With DFT (r2SCAN), we obtain for CrB-type YGe a ρ (I ∥ a) at 300 K of 93 μΩ·cm, a ρ (I ∥ b) at 300 K of 42 μΩ·cm and a resistivity ρ_c at T = 300 K of 14 μΩ·cm. In experiments on it, the resistivity is 79 μΩ cm (298 K).

With DFT (r2SCAN), we obtain for Hf2Au (space group I4/mmm) a ρ (I ∥ a) at 300 K of 20 μΩ·cm and a resistivity ρ_c at T = 300 K of 25 μΩ·cm.

Calculations on SrPd2SnSi (space group P4/nmm) with DFT (r2SCAN) yield a ρ (I ∥ a) at 300 K of 25 μΩ·cm and a resistivity ρ_c at T = 300 K of 86 μΩ·cm.

Calculations on KCu2Se2 (space group I4/mmm) with DFT (r2SCAN) yield a ρ (I ∥ a) at 300 K of 33 μΩ·cm and a resistivity ρ_c at T = 300 K of 240 μΩ·cm.

With PBEsol with spin–orbit coupling, we obtain for Mg3Pt2Au (space group P4/mmm) a ρ (I ∥ a) at 300 K of 6.5 μΩ·cm and a resistivity ρ_c at T = 300 K of 4.6 μΩ·cm.

With DFT (r2SCAN), we obtain for ScNiZn (space group Cmcm) a ρ (I ∥ a) at 300 K of 12 μΩ·cm, a ρ (I ∥ b) at 300 K of 23 μΩ·cm and a resistivity ρ_c at T = 300 K of 22 μΩ·cm.

With DFT (r2SCAN), we obtain for Ca2Pt3ZnSi4 (space group P-4m2) a ρ (I ∥ a) at 300 K of 20 μΩ·cm and a resistivity ρ_c at T = 300 K of 41 μΩ·cm.

With DFT (r2SCAN), we obtain for TmCoSi2 (space group Cmcm) a ρ (I ∥ a) at 300 K of 18 μΩ·cm, a ρ (I ∥ b) at 300 K of 67 μΩ·cm and a resistivity ρ_c at T = 300 K of 14 μΩ·cm.